MnCoP (P-62m) | PBE | net magnetisation μ0M calculated with the PBE functional: 1.04 T